Simulation summary

Sr₂Zn₂As₃ (C2/m, #12) by hybrid DFT (HSE06) => calculated smallest valence-to-conduction band separation at the same k-point 0.72 eV, calculated band gap with SOC 0.66 eV
ScHf₃N₅ (Pbam, #55) by DFT (r2SCAN) => calculated smallest valence-to-conduction band separation at the same k-point 0.55 eV
KBiP₂S₇ (P2₁/c, #14) by hybrid DFT (HSE06) => calculated smallest valence-to-conduction band separation at the same k-point 3.27 eV, calculated band gap with SOC 2.51 eV, calculated smallest direct gap including spin–orbit coupling (SOC) 2.55 eV
AgIn₃As₂Te₂ (P4̄m2, #115) by hybrid DFT (HSE06) => calculated smallest valence-to-conduction band separation at the same k-point 0.42 eV
C₈H₈CoN₄O₂S₂ (P2₁/c, #14) by hybrid DFT (HSE06) => calculated smallest valence-to-conduction band separation at the same k-point 2.76 eV
sarcopside Fe3(PO4)2 (P21/c) by hybrid DFT (HSE06) => calculated smallest valence-to-conduction band separation at the same k-point 3.93 eV
tetragonal ZrO₂ by r²SCANh => calculated smallest valence-to-conduction band separation at the same k-point 5.62 eV; vs expt.: ZrO2 (tetragonal, P42/nmc): smallest direct gap = 5.87 eV (film, nanostructure, 5 nm layers in Al2O3 nanolaminate, Al2O3 absorption subtracted, optical transmission and reflection)
La₂ZnS₄ (P2₁/m, #11) by hybrid DFT (HSE06) => calculated smallest valence-to-conduction band separation at the same k-point 1.74 eV, calculated band gap with SOC 1.50 eV
LaSeBr (P2₁/c, #14) by hybrid DFT (HSE06) => calculated smallest valence-to-conduction band separation at the same k-point 3.27 eV
Fr₂YbI₄ (I4/mmm, #139) by hybrid DFT (HSE06) => calculated smallest valence-to-conduction band separation at the same k-point 3.04 eV, calculated band gap with SOC 2.43 eV, calculated smallest direct gap including spin–orbit coupling (SOC) 2.43 eV
Na₂BeS₂ (Ibam, #72) by DFT (r2SCAN) => calculated smallest valence-to-conduction band separation at the same k-point 4.46 eV
Sr₂PaN₃ (Fddd, #70) by DFT (r2SCAN) => calculated smallest valence-to-conduction band separation at the same k-point 1.72 eV, calculated band gap with SOC 1.49 eV
SnP₂O₆ (Pbca, #61) by hybrid DFT (HSE06) => calculated smallest valence-to-conduction band separation at the same k-point 4.87 eV
Li₂LaTbO₂Se₂ (P4mm, #99) by hybrid DFT (HSE06) (remark: 4f levels left out) => calculated smallest valence-to-conduction band separation at the same k-point 3.49 eV
C₁₃H₂₀O₆S (P1̄, #2) by hybrid DFT (HSE06) => calculated smallest valence-to-conduction band separation at the same k-point 6.54 eV, calculated band gap with SOC 6.53 eV
K₃LiMo₃Se₅ (P1̄, #2) by hybrid DFT (HSE06) => calculated smallest valence-to-conduction band separation at the same k-point 1.26 eV, calculated band gap with SOC 1.16 eV